| formula | symmetry | system | functional | remark | result | experimental value |
|---|---|---|---|---|---|---|
| orthorhombic RhZnZr2 | Amm2 | - | r2SCAN | - | energy above the convex hull 48 meV per atom; E_coh 5.12 eV atom⁻¹; electronic DOS g(E_F) 0.70 per eV per atom; Sommerfeld constant without mass enhancement 6.64 mJ/(mol K²); theoretical density 7.87 g/cm3 | - |
| tetragonal CuMg2PtSc2Zn2 | P-4m2 | - | r2SCAN | - | energy above the convex hull 35 meV per atom; E_coh 3.51 eV atom⁻¹; electronic DOS g(E_F) 0.53 per eV per atom; Sommerfeld constant without mass enhancement 9.92 mJ/(mol K²); theoretical density 6.50 g/cm3; E_form (SOC) -0.504 eV atom⁻¹ | - |
| orthorhombic Ca2Pt2Sn | Immm | - | r2SCAN | - | energy above the convex hull 29 meV per atom; E_coh 4.75 eV atom⁻¹; electronic DOS g(E_F) 0.47 per eV per atom; Sommerfeld constant without mass enhancement 5.60 mJ/(mol K²); theoretical density 8.66 g/cm3; E_form (SOC) -0.966 eV atom⁻¹ | - |
| CmNiPb | Pnma | - | r2SCAN | - | energy above the convex hull 30 meV per atom; E_coh 4.13 eV atom⁻¹; electronic DOS g(E_F) 0.61 per eV per atom; Sommerfeld constant without mass enhancement 1.73 ×10⁻⁴ k_B/K per atom; theoretical density 12.98 g/cm3; total magnetization 0.00 μB per formula unit | - |
| WPdPt | Cmcm | +3.6% biaxial strain in the (100) plane | PBEsol+DMFT | - | electronic specific-heat coefficient γ 4.821 mJ/(mol K²) | - |
| NbVAu2 | P4/mmm | - | PBEsol+DMFT | - | electronic specific-heat coefficient γ 18.372 mJ/(mol K²) | - |
| hexagonal AgFeS2 | P63/mmc | - | PBEsol+DMFT | - | electronic specific-heat coefficient γ 43.28 mJ/(mol K²) | - |
| La2Mg3N4 | P21/m | - | PET-MAD, harmonic, at constant volume, on a structure that the potential relaxed and DFT didn't | - | harmonic heat capacity at 298 K by a learned potential 182.7 J/(mol K) | - |
| half-Heusler CoNbSb | - | - | PBEsol+DMFT | - | electronic specific-heat coefficient γ 10.716 mJ/(mol K²) | - |
| non-crystalline Se75Si25 | - | - | r²SCAN+rVV10 | a learned potential made the glass | vibrational entropy at 300 K 4.47 k_B per atom; phonon zero-point energy 36.1 meV per atom | - |
| tetragonal Ba5GaI4 | I4/m | - | r²SCAN+rVV10 | - | energy above the convex hull 2 meV per atom; E_coh 3.41 eV atom⁻¹; electronic DOS g(E_F) 0.34 per eV per atom; Sommerfeld constant without mass enhancement 8.0 mJ/(mol K²); theoretical density 4.91 g/cm3; E_form (SOC) -1.402 eV atom⁻¹ | - |
| cubic Ga2NSc6 | Fm-3m | - | r2SCAN | - | min. optical phonon freq. at Γ (imag. as negative) 76.40 cm^-1; directionally averaged linear coefficient of thermal expansion (CTE) at 300 K 10.98 ×10⁻⁶ K⁻¹; mean Gruneisen parameter ⟨γ⟩ (300 K) 1.362; constant-pressure heat capacity at 300 K 211.59 J/(mol K); entropy S at T = 298.15 K 269.46 J/(mol K) | - |
| monoclinic BiP2Te3Y6 | C2/m | - | r²SCAN+rVV10 | - | energy above the convex hull 26 meV per atom; E_coh 5.26 eV atom⁻¹; electronic DOS g(E_F) 0.28 per eV per atom; Sommerfeld constant without mass enhancement 8.0 mJ/(mol K²); theoretical density 6.04 g/cm3; E_form (SOC) -1.650 eV atom⁻¹ | - |
| TiV2Ir | P42/mmc | - | r2SCAN | - | energy above the convex hull 43 meV per atom; E_coh 5.86 eV atom⁻¹; electronic DOS g(E_F) 0.63 per eV per atom; Sommerfeld constant without mass enhancement 5.92 mJ/(mol K²); theoretical density 10.06 g/cm3; E_form (SOC) -0.580 eV atom⁻¹ | - |
| hexagonal Ca3N3Os | P63/m | - | r2SCAN | - | energy above the convex hull 67 meV per atom; E_coh 4.92 eV atom⁻¹; electronic DOS g(E_F) 0.26 per eV per atom; Sommerfeld constant without mass enhancement 4.34 mJ/(mol K²); theoretical density 5.01 g/cm3; E_form (SOC) -0.810 eV atom⁻¹ | - |
| hexagonal InS | P63/mmc | - | r²SCAN+rVV10 | - | vibrational entropy at 50 K 10.6 J/(mol K); vibrational entropy at 100 K 26.2 J/(mol K); vibrational entropy at 200 K 51.2 J/(mol K); vibrational entropy at 298 K 68.8 J/(mol K); vibrational entropy at 600 K 102.2 J/(mol K); vibrational entropy at 1000 K 127.4 J/(mol K) | InS (Pnnm): standard entropy 67 J/(mol K) (298.15 K) |
| Ba2RhPdSn4 | Amm2 | at 1.5 GPa | PBEsol+DMFT | - | electronic specific-heat coefficient γ 8.952 mJ/(mol K²) | - |
| monoclinic In2O7Si2 | C2/m | - | r²SCAN, harmonic, at constant volume | - | molar heat capacity at constant volume at 298 K (harmonic, r²SCAN) 186 J/(mol K) | - |
| tetragonal AuPdZn2 | P4/mmm | - | r2SCAN | - | energy above the convex hull 6 meV per atom; E_coh 3.02 eV atom⁻¹; electronic DOS g(E_F) 0.32 per eV per atom; Sommerfeld constant without mass enhancement 3.00 mJ/(mol K²); theoretical density 12.21 g/cm3; E_form (SOC) -0.413 eV atom⁻¹ | - |
| orthorhombic Ni3Sc2 | Cmce | - | r²SCAN, quasi-harmonic to first order, at constant pressure, with the electrons' part, if any | - | r2SCAN isobaric heat capacity at 300 K 121.5 J/(mol K) | - |
| orthorhombic CHfMoN | Pmn21 | - | PBEsol+DMFT | - | electronic specific-heat coefficient γ 6.220 mJ/(mol K²) | - |
| CoV | Pm-3m | (110) surface, 6.1 Å film | PBEsol+DMFT | - | electronic specific-heat coefficient γ 24.80 mJ/(mol K²) | - |
| tetragonal Ba2MoO4 | I4/mmm | - | r2SCAN | - | energy above the convex hull 0.0 meV per atom; E_coh 5.71 eV atom⁻¹; electronic DOS g(E_F) 0.19 per eV per atom; Sommerfeld constant without mass enhancement 3.22 mJ/(mol K²); theoretical density 6.57 g/cm3 | - |
| tetragonal Mg4MoRh5 | P4/mmm | - | r2SCAN | - | energy above the convex hull 74 meV per atom; E_coh 4.36 eV atom⁻¹; electronic DOS g(E_F) 0.53 per eV per atom; Sommerfeld constant without mass enhancement 12.4 mJ/(mol K²); theoretical density 8.03 g/cm3 | - |
| monoclinic Fe2ZnZr8 | C2/m | - | r2SCAN | - | energy above the convex hull 122 meV per atom; E_coh 5.11 eV atom⁻¹; electronic DOS g(E_F) 0.80 per eV per atom; Sommerfeld constant without mass enhancement 20.9 mJ/(mol K²); theoretical density 6.83 g/cm3 | - |
| Er7Au2Te2 | C2/m | - | r2SCAN | - | energy above the convex hull 0.0 meV per atom; electronic DOS g(E_F) 0.55 per eV per atom; Sommerfeld constant without mass enhancement 14.3 mJ/(mol K²); theoretical density 10.24 g/cm3; net non-4f magnetic moment 1 μB per formula unit; E_form (SOC) -0.966 eV atom⁻¹ | - |
| TiCoCu | I4mm | - | PBEsol+DMFT | - | electronic specific-heat coefficient γ 11.004 mJ/(mol K²) | - |
| cubic InMgNiPt | F-43m | - | PBEsol+DMFT | - | electronic specific-heat coefficient γ 5.932 mJ/(mol K²) | - |
| rhombohedral FeO6RhSr3 | R-3c | - | r²SCAN+U | - | vibrational entropy at 50 K 13 J/(mol K); vibrational entropy at 100 K 59 J/(mol K); vibrational entropy at 200 K 161 J/(mol K); vibrational entropy at 298 K 243 J/(mol K); vibrational entropy at 600 K 416 J/(mol K); vibrational entropy at 1000 K 551 J/(mol K) | - |
| tetragonal C3Ti2W2 | I4/mmm | - | PBEsol+DMFT | - | electronic specific-heat coefficient γ 8.862 mJ/(mol K²) | - |
| NbMo | Cmmm | - | PBEsol | - | min. optical phonon freq. at Γ (imag. as negative) 195.9 cm^-1; directionally averaged linear coefficient of thermal expansion (CTE) at 300 K 5.635 ×10⁻⁶ K⁻¹; mean Gruneisen parameter ⟨γ⟩ (300 K) 1.634; constant-pressure heat capacity at 300 K 47.68 J/(mol K); entropy S at T = 298.15 K 58.46 J/(mol K) | - |
| TlAgHgF6 | P42nm | - | r2SCAN | - | energy above the convex hull 41 meV per atom; E_coh 2.85 eV atom⁻¹; electronic DOS g(E_F) 0.08 per eV per atom; Sommerfeld constant without mass enhancement 1.62 mJ/(mol K²); theoretical density 6.96 g/cm3; E_form (SOC) -1.638 eV atom⁻¹ | - |